DFT results

[PBEsol] MnFeAl2 (P4/mmm, #123): unit cell volume (4 atoms) = 47.91 Å³
[r²SCAN] Tl2ZrBr6 (C2/m): unit cell volume = 601.9 Å³, number of formula units Z = 2, volume per atom = 33.44 Å³
[r2SCAN+rVV10] IrSi3As3 (Cm, #8): unit cell volume = 257.6 Å³, number of formula units Z = 2, volume per atom = 18.40 Å³
[LDA] Sn2Si3Ge11 (Pm, #6): unit cell volume (16 atoms) = 362.3 Å³
[PBEsol] YNbSi (P4/nmm, #129): unit cell volume = 121.1 Å³, number of formula units Z = 2
[BEEF-vdW] LiBaBr3 (P21, #4): unit cell volume (Z = 2) = 329.8 Å³, volume per atom = 32.98 Å³
[HSE06] Ba3CaTi4O10 (I4/mmm, #139): unit cell volume = 499.4 Å³, number of atoms in the cell = 36
[r²SCAN] Ag2AuGaF6 (C2/m): unit cell volume (20 atoms) = 279.7 Å³
[r²SCAN] BaBF5 (Pmn21, #31): unit cell volume = 188.6 Å³, number of atoms in the cell = 14, volume per atom = 13.47 Å³
[PBEsol] CdMn2SSe2 (Imm2, #44) (remark: not the ground state): unit cell volume = 295.3 Å³, number of formula units Z = 2
[r²SCAN] CaLa2Y (R3m): unit cell volume (hexagonal axes, 12 atoms) = 461.3 Å³
[PET-MAD-S 1.6+D3(BJ) (machine-learned potential)] In3AlP2Sb2 (Cmm2, #35): unit cell volume = 450.8 Å³, number of formula units Z = 2
[r²SCAN] Fe2GeN3 (C2221): unit cell volume = 269.0 Å³, number of atoms in the cell = 24
[r2SCAN+rVV10] AlP (P63mc): unit cell volume (Z = 4) = 163.6 Å³
[r²SCAN] B19 TiPd (Pmma): unit cell volume = 61.75 Å³, number of atoms in the cell = 4, volume per atom = 15.44 Å³
[PBEsol] In2AlGaSe4 (P1, #1): unit cell volume = 206.1 Å³, number of formula units Z = 1, volume per atom = 25.76 Å³